Simulation summary

DFT (PBEsol) gives ordered GaAs0.5Sb0.5 (Pmn2_1, #31) (remark: without LO-TO splitting) a highest zone-center phonon of 254 cm-1.
DFT (PBEsol) gives Ag6As2O6SeS (R3, #146) (remark: without LO-TO splitting) a highest zone-center phonon of 1009 cm-1.
MACE-MPA-0 (machine-learned potential) predicts that TaNi7 (Fm-3m, #225) (remark: without LO-TO splitting) has a highest zone-center phonon of 260 cm-1.
r2SCAN+U predicts that ordered W0.5Mo0.5F3 (R-3, #148) (remark: without LO-TO splitting) has a highest zone-center phonon of 617 cm-1.
r2SCAN+D3(BJ) gives InSbS3 (Cmc21) (remark: without LO-TO splitting) a highest zone-center phonon of 319 cm-1.
PET-MAD-S 1.6 (machine-learned potential) predicts that BaAgAlF6 (P312, #149) (remark: without LO-TO splitting) has a highest zone-center phonon of 551 cm-1.
DFT (PBEsol) gives Ti4MoWC4 (Pm, #6) ((001) biaxial strain, ε∥ = +1.5%, ε⊥ = 0) (remark: without LO-TO splitting) a highest zone-center phonon of 684 cm-1.
DFT (PBEsol) gives Mg4SSe2Te (P-4m2) (remark: without LO-TO splitting) a highest zone-center phonon of 334 cm-1.
MACE-MPA-0 (machine-learned potential) gives Rb2PbI4 (C2/m, #12) (remark: without LO-TO splitting) a highest zone-center phonon of 91 cm-1.
r2SCAN meta-GGA gives Bi3CuO6 (Cmc2_1, #36) (remark: has imaginary modes; without LO-TO splitting) a highest zone-center phonon of 536 cm-1.
DFT (PBEsol) predicts that Mg2ScSn (P4/mmm, #123) (P = 4 GPa) (remark: without LO-TO splitting) has a highest zone-center phonon of 296 cm-1.
DFT (PBEsol) gives ordered W0.5Mo0.5Pt (P4/mmm, #123) (remark: without LO-TO splitting) a highest zone-center phonon of 223 cm-1.
PET-OMat-S (machine-learned potential) predicts that In4NP2As (P-4m2, #115) (remark: without LO-TO splitting) has a highest zone-center phonon of 384 cm-1.
MACE-MPA-0 (machine-learned potential) predicts that TaMoC2 (P-6m2) (remark: without LO-TO splitting) has a highest zone-center phonon of 587 cm-1.
SevenNet-l3i5 (machine-learned potential) gives PdNiCu4 (P4/mmm, #123) (remark: without LO-TO splitting) a highest zone-center phonon of 264 cm-1.
DFT (PBEsol) gives MgPtNiIn (F-43m) (remark: without LO-TO splitting) a highest zone-center phonon of 274 cm-1.